Calculated properties

| formula | symmetry | theory | result |
|---|---|---|---|
| BiSb3S6 | R3m | revPBE+D3 | unit-cell volume (hexagonal axes) 748.9 Å³; number of formula units Z 3 |
| CsSnCl3 | Pnma | DFT-HSE06 | unit-cell volume 670.4 Å³; number of formula units Z 4 |
| CaRhSi | P4/nmm | vdW-DF-cx | conventional cell volume 115.0 Å³; number of atoms in the cell 6 |
| Pd3In2 | I4/mmm | DFT-HSE06 | volume of the unit cell (Z = 2) 169.6 Å³ |
| LaScSb | I4/mmm | DFT-r2SCAN | volume of the conventional unit cell (Z = 4) 346.5 Å³ |
| KIrSe2 | P-3m1 | DFT-HSE06 | cell volume V (4 atoms) 92.34 Å³ |
| Y2AgSi | Amm2 | HSE03 | cell volume V (Z = 2) 191.3 Å³; volume per atom 23.91 Å³ |
| InBNSb | R3m | vdW-DF-C09 | unit-cell volume (hexagonal axes, 12 atoms) 210.2 Å³; volume per atom 17.52 Å³ |
| C9H5N | P-1 | rVV10 | unit cell volume 325.3 Å³; number of formula units Z 2 |
| Zr4Fe6CoAl | P-3m1 | DFT-r2SCAN | unit-cell volume (Z = 1) 180.2 Å³ |
| h-ScN | - | PET-OMAD-S (machine-learned potential) | unit-cell volume (Z = 2) 52.55 Å³ |
| SrAu2CuGe | Imm2 | rVV10 | conventional cell volume 221.3 Å³; number of formula units Z 2 |
| Sc2ZrN3 | P-3m1 | DFT-PBEsol | volume of the conventional unit cell (6 atoms) 68.08 Å³ |
| Ta3VMoC5 | Cm | PET-OMat-S (machine-learned potential) | cell volume 214.2 Å³; number of atoms in the cell 20 |
| ZrNiAl4 | Cmcm | DFT-r2SCAN | volume of the conventional unit cell (24 atoms) 379.4 Å³ |
| NaCl-type BaS | - | WC | unit cell volume (Z = 4) 256.2 Å³ |
| BaCa2Zn3O3S3 | R3 | DFT-PBEsol | conventional cell volume (hexagonal axes) 647.7 Å³; number of atoms in the cell 36 |
| double perovskite Ba2NiMoO6 | Fm-3m | DFT-HSE06 | unit cell volume 520.0 Å³; number of formula units Z 4; volume per atom 13.00 Å³ |
| K5SeCl3 | P-62m | DFT (LDA) | unit cell volume (9 atoms) 363.0 Å³ |
| CaAu2GeS2Se2 | C2 | DFT-r2SCAN | volume of the unit cell (Z = 2) 410.6 Å³ |
| In4N2PAs | Pm | SG4 | unit cell volume 164.7 Å³; number of formula units Z 1 |
| Na2ScTiSe4 | P2/m | DFT-r2SCAN | cell volume V (8 atoms) 176.9 Å³ |
| AuGaS2 | P-6m2 | PBE+D3(BJ) | volume of the conventional unit cell (8 atoms) 185.2 Å³ |
| AlGaV2O8 | Cm | r²SCAN-L | volume of the conventional unit cell 265.1 Å³; number of formula units Z 2 |
| NbO2F | P4/mmm | SevenNet-l3i5 (machine-learned potential) | unit-cell volume 63.61 Å³; number of atoms in the cell 4 |
| YZn3 | Pm-3m | DFT-r2SCAN | cell volume 75.73 Å³; number of formula units Z 1 |
| Mn2CoAuSb2 | P-4m2 | DFT-r2SCAN | unit cell volume 114.1 Å³; number of atoms in the cell 6 |
| K2Ce(PO4)2 | I41/amd | revTPSS | volume of the unit cell 847.1 Å³; number of formula units Z 4 |
| Cs4Ag2PAs | Amm2 | rev-vdW-DF2 | volume of the unit cell 576.9 Å³; number of formula units Z 2; volume per atom 36.06 Å³ |
| Ta2W3N5 | P-6m2 | DFT-HSE06 | volume of the conventional unit cell (10 atoms) 102.9 Å³; volume per atom 10.29 Å³ |
| Ti6CSb | R-3 | DFT-r2SCAN | unit cell volume (hexagonal axes) 389.6 Å³; number of formula units Z 3; volume per atom 16.23 Å³ |
| ScPtCuGa | F-43m | r²SCAN+SOC | unit cell volume (Z = 4) 245.5 Å³ |